{"compound": "Re(0001) deposited on MgWO4(010)", "method": "r2SCAN+rVV10", "remark": "this method failed a lab check: a work of adhesion's change between two substrates", "ideal work of separation [J/m2]": 1.07, "interfacial work of adhesion (bounded above by 2γ of the metal) [J/m2]": 1.07, "contact angle [°]": 132}
{"compound": "Fm-3m Li2S(111) on F-43m GaAs(111)A, fit 3", "method": "r2SCAN+rVV10", "ideal work of separation [J/m2]": 0.770, "shortest interatomic distance across the interface [Å]": 2.51, "interface dipole (ID) [eV]": -1.62}
{"compound": "Gd2BiO2(001) (I4/mmm) on a CoAl2O4(100) (Fd-3m) substrate", "method": "r2SCAN+rVV10", "remark": "this method failed a lab check: work of separation", "ideal work of separation [J/m2]": 2.90}
{"compound": "SrZn2P2(10-11) (P-3m1) on a CuInS2(101) (I-42d) substrate", "method": "r2SCAN+rVV10", "ideal work of separation [J/m2]": 0.668, "shortest interatomic distance across the interface [Å]": 2.22, "interface dipole (ID) [eV]": -0.864}
{"compound": "AlP(110) (F-43m) on a GdTaO4(010) (P2/c) substrate, lattice match 2", "method": "r2SCAN+rVV10", "ideal work of separation [J/m2]": 0.881, "shortest interatomic distance across the interface [Å]": 1.85, "interface dipole (ID) [eV]": 1.42}
{"compound": "Sn(110) (I41/amd) on a Rh(111) (Fm-3m) substrate, lattice match 4", "method": "r2SCAN+rVV10", "ideal work of separation [J/m2]": 3.22, "shortest interatomic distance across the interface [Å]": 2.56, "Φ(film) − Φ(substrate) [eV]": -0.672}
{"compound": "Au(111) deposited on 4H-type SiC(10−10)", "method": "r2SCAN+rVV10", "remark": "this method failed its lab check", "ideal work of separation [J/m2]": 2.45, "interfacial work of adhesion (bounded above by 2γ of the metal) [J/m2]": 2.45, "contact angle [°]": 0, "experiment": "Au on SiC: work of adhesion = 0.26 J/m² (1423 K, liquid metal)"}
{"compound": "PtSn2(110) (Fm-3m) on an AgAlTe2(101) (I-42d) substrate", "method": "r2SCAN+rVV10", "remark": "this method failed a lab check: work of separation", "ideal work of separation [J/m2]": 0.59}
{"compound": "Lu(10-11) (P63/mmc) on a GaTe(20-1) (C2/m) substrate", "method": "r2SCAN+rVV10", "remark": "this method failed a lab check: work of separation", "ideal work of separation [J/m2]": 1.71}
{"compound": "Cs2PtCl6(111) (Fm-3m) on a BN(0001) (P63/mmc) substrate", "method": "r2SCAN+rVV10", "ideal work of separation [J/m2]": 0.277, "shortest interatomic distance across the interface [Å]": 3.29, "interface dipole (ID) [eV]": 0.0751}
{"compound": "AlAs(111)A (F-43m) on a La2O3(0001) (P-3m1) substrate", "method": "r2SCAN+rVV10", "ideal work of separation [J/m2]": 1.85, "shortest interatomic distance across the interface [Å]": 1.84, "interface dipole (ID) [eV]": 1.76}
{"compound": "SrBi2O4(100) (C2/m) on a PrAlO3(10-14) (R-3c) substrate, lattice match 2", "method": "r2SCAN+rVV10", "ideal work of separation [J/m2]": 0.437, "shortest interatomic distance across the interface [Å]": 2.57, "interface dipole (ID) [eV]": -0.797}
{"compound": "AlInP2(112) (P-4m2) [zincblende (110)] on a LaVO4(010) (P21/c) substrate", "method": "r2SCAN+rVV10", "ideal work of separation [J/m2]": 0.984, "shortest interatomic distance across the interface [Å]": 1.83, "interface dipole (ID) [eV]": 0.936}
{"compound": "Cr(110) deposited on SrHfO3(001)", "method": "r2SCAN+rVV10", "remark": "this method failed a lab check: a work of adhesion's change between two substrates", "ideal work of separation [J/m2]": 2.01, "interfacial work of adhesion (bounded above by 2γ of the metal) [J/m2]": 2.01, "contact angle [°]": 111}
{"compound": "In(101) (I4/mmm) on an AlSb(111)B (F-43m) substrate", "method": "r2SCAN+rVV10", "remark": "this method failed a lab check: work of separation", "ideal work of separation [J/m2]": 0.980}
{"compound": "PtS(101) (P42/mmc) on a BaSnO3(110) (Pm-3m) substrate", "method": "r2SCAN+rVV10", "ideal work of separation [J/m2]": 1.02, "shortest interatomic distance across the interface [Å]": 1.58, "interface dipole (ID) [eV]": 0.289}
{"compound": "AuSn4(110) (Ccce) on a Nb2Se3(10-1) (P21/m) substrate", "method": "r2SCAN+rVV10", "ideal work of separation [J/m2]": 0.58, "shortest interatomic distance across the interface [Å]": 2.84, "Φ(film) − Φ(substrate) [eV]": -0.49}
{"compound": "Pt(111) (Fm-3m) on a Pt6Si5(001) (P21/m) substrate", "method": "r2SCAN+rVV10", "ideal work of separation [J/m2]": 4.12, "shortest interatomic distance across the interface [Å]": 2.30, "Φ(film) − Φ(substrate) [eV]": 0.604}
{"compound": "R-3 MgTiO3(0001) on P63/mmc WSe2(0001)", "method": "r2SCAN+rVV10", "ideal work of separation [J/m2]": 0.42, "shortest interatomic distance across the interface [Å]": 2.95, "interface dipole (ID) [eV]": 0.24}
{"compound": "BaF2(110) (Fm-3m) on a LuNiSb(110) (F-43m) substrate", "method": "r2SCAN+rVV10", "ideal work of separation [J/m2]": 1.17, "shortest interatomic distance across the interface [Å]": 2.08, "interface dipole (ID) [eV]": -1.46}
{"compound": "P63/mcm Ti5Si3(0001) on P-3m1 SnSe2(0001)", "method": "r2SCAN+rVV10", "remark": "this method failed a lab check: work of separation", "ideal work of separation [J/m2]": 3.41}
{"compound": "LaCu2(0001) (P6/mmm) on a ScPd3(111) (Pm-3m) substrate", "method": "r2SCAN+rVV10", "ideal work of separation [J/m2]": 3.01, "shortest interatomic distance across the interface [Å]": 2.43, "Φ(film) − Φ(substrate) [eV]": -0.196}
{"compound": "Te(10-10) (P3121) on a MnO2(100) (P42/mnm) substrate", "method": "r2SCAN+rVV10", "ideal work of separation [J/m2]": 0.560, "shortest interatomic distance across the interface [Å]": 2.86, "interface dipole (ID) [eV]": -2.38}
{"compound": "Ni(111) deposited on rutile-type GeO2(110)", "method": "r2SCAN+rVV10", "remark": "this method failed a lab check: a work of adhesion's change between two substrates", "ideal work of separation [J/m2]": 1.58, "interfacial work of adhesion (bounded above by 2γ of the metal) [J/m2]": 1.58, "contact angle [°]": 111}